First-principles data

At the rev-vdW-DF2 level, Pt5SSe8Te (P3m1) shows a volume of the unit cell of 309.7 Å³, a number of atoms in the cell of 15 and a volume per atom of 20.65 Å³.

According to r2SCAN, RbN (I4_1/amd) has a cell volume of 570.2 Å³ and a number of atoms in the cell of 16.

According to PBEsol, RhAu2Zn3 (P4/mmm) has a unit-cell volume of 87.95 Å³, a number of atoms in the cell of 6 and a volume per atom of 14.66 Å³.

According to r2SCAN, HfPt5Zn2 (I4/mmm) has a unit-cell volume of 242.6 Å³ and a number of atoms in the cell of 16.

According to r2SCAN, Cs2CuGaBi2 (P4_2/m) has a unit cell volume (12 atoms) of 482.6 Å³.

At the r2SCAN level, SrAg4As2 (R-3m) shows a cell volume (hexagonal axes) of 440.8 Å³, a number of atoms in the cell of 21 and a volume per atom of 20.99 Å³.

At the BLYP level, ZnSe (zinc monoselenide) (P6_3/mmc) shows a unit-cell volume of 84.20 Å³, a number of atoms in the cell of 4 and a volume per atom of 21.05 Å³.

According to PBE, rutile zinc(II) fluoride (P4_2/mnm) has a unit cell volume (Z = 2) of 73.26 Å³ and a volume per atom of 12.21 Å³.

According to r2SCAN, K4RuSn4 (P4/mcc) has a conventional cell volume of 648.9 Å³ and a number of formula units Z of 2.

According to GFN1-xTB (tight binding), AlB5N3P3 (Amm2) (remark: doubtful: it relaxed to a cell whose proportions differ from the given one's by over 8%) has a volume of the conventional unit cell (Z = 2) of 317.3 Å³.

At the r²SCAN+rVV10 level, Cs3Te (I-42m) shows a cell volume V of 1932 Å³, a number of atoms in the cell of 32 and a volume per atom of 60.37 Å³.

According to PBEsol, CdMgTe2 (I-42d) has a unit-cell volume of 540.6 Å³ and a number of formula units Z of 4.

At the r2SCAN level, Sr2MnGe2O7 (P-42_1m) shows a volume of the unit cell of 364.6 Å³ and a number of atoms in the cell of 24.

At the r2SCAN level, BaSr3Co2Pd2N2 (Fmmm) shows a volume of the conventional unit cell of 833.9 Å³ and a number of formula units Z of 4.

According to LDA, RuPtCo4Si6 (I-42m) has a volume of the conventional unit cell (Z = 2) of 310.0 Å³.

At the PET-OMAD-S (machine-learned potential) level, Zn2CdHgS3Se (Pm) shows a volume of the unit cell of 181.6 Å³ and a number of formula units Z of 1.